compound & method & Δn & refractive index n \\
\hline
ilmenite-type magnesium metastannate & r2SCANh, of the electrons alone, at long wavelengths & 0.084 & 1.853 \\